Simulation summary

Compound  Space group  System  Method  Remark  Magnetic moment per atom [μB per atom]  experimental value
Mn5AuS8  F-43m  -  r2SCAN  -  0.71  -
tetragonal Cr₄InGa  P4/nmm  -  PBEsol  doubtful  0.05  -
Ag2MnSiS4  I-42m  spins 120° spiral  B3LYP  -  0.01  -
Sc6S5  C2/m  -  r2SCAN+rVV10  -  0.00  -
tetragonal Ti₄RuOs₃  P4/mmm  -  r2SCAN  -  0.00  -
TaVIr2O8  Immm  +0.5% biaxial strain in the (001) plane  HISS  -  0.00  -
AgMoCl6  R-3  -  r2SCAN+U+rVV10  -  0.12  -
tetragonal CaCu₂O₄  I4₁/a  -  PBEsol  -  0.00  -
cubic Ni₂MnGa  Fm3̄m  -  r2SCANh  -  1.48  saturation moment per atom 1.04 μB
cubic Cs₂KPuBr₆  Fm3̄m  -  r2SCAN+rVV10  -  0.50  -
LiNbO3-type ZnSnO₃  R3c  -  PBEsol  -  0.00  -
monoclinic NbCo₂  C2/m  -  r2SCAN  doubtful: it relaxed to a cell whose proportions differ from the given one's by over 8%  0.58  -
hexagonal AgAlO₂  P6/mmm  -  r2SCAN  -  0.00  -
hexagonal LiI  P6₃mc  -  r2SCAN+rVV10  -  0.00  -
Sr2PdGa  R3m  -  rev-vdW-DF2  -  0.00  -
tetragonal Tl₂MnBr₄Cl₂  I4/mmm  -  r2SCAN+U+rVV10  -  0.00  -